DFT results

With r2SCAN+U, we obtain for CaV4O9 (space group P4/n) a bulk modulus B0 of 65 GPa.

Calculations on NaLiSeO4 (space group I-4) with SevenNet-0 (machine-learned potential) yield a bulk modulus B0 of 31 GPa.

Calculations on tetragonal V₂MoNi (space group P4/mmm, tetragonal) with r2SCAN meta-GGA yield a bulk modulus B0 of 207 GPa.

Calculations on orthorhombic TiCoRhPt (space group Pmmm, orthorhombic) with r2SCAN meta-GGA yield a bulk modulus B0 of 221 GPa.

Calculations on tetragonal Ti₆FeZn (space group I4/mmm, tetragonal) with r2SCAN meta-GGA yield a bulk modulus B0 of 101 GPa.

With r2SCAN meta-GGA, we obtain for Y3RhIrPtZn3 (space group P-6) a bulk modulus B0 of 113 GPa.

With r2SCAN meta-GGA, we obtain for tetragonal NbIr₃Al₂ (space group P4/mmm, tetragonal) a bulk modulus B0 of 264 GPa.

Calculations on orthorhombic Co₃PdGa₄ (space group Pmmm, orthorhombic) with r2SCAN meta-GGA yield a bulk modulus B0 of 170 GPa.

With r2SCAN meta-GGA, we obtain for tetragonal V₅B₂HSe (space group I4/mcm, tetragonal) a bulk modulus B0 of 231 GPa.

Calculations on orthorhombic Ti₂ZnB₂ (space group Cmmm, orthorhombic) with r2SCAN meta-GGA yield a bulk modulus B0 of 177 GPa.

Calculations on orthorhombic RbTlAu₂Se₂ (space group Amm2, orthorhombic) with r2SCAN+rVV10 yield a bulk modulus B0 of 19 GPa.

Calculations on hexagonal LaNi₄Ga₆ (space group P6̄m2, hexagonal) with r2SCAN meta-GGA yield a bulk modulus B0 of 125 GPa.

Calculations on orthorhombic BaRu₂O₆ (space group Pbam, orthorhombic) with r2SCAN meta-GGA yield a bulk modulus B0 of 146 GPa.

With r2SCAN meta-GGA, we obtain for hexagonal BaGdZn₃GaO₇ (space group P6₃mc, hexagonal) a bulk modulus B0 of 127 GPa.

With r2SCAN+rVV10, we obtain for hexagonal Y₆NiBi₂ (space group P6̄2m, hexagonal) a bulk modulus B0 of 62 GPa.

Calculations on Ga2AlP3 (space group Pmma) with r2SCAN meta-GGA yield a bulk modulus B0 of 83 GPa.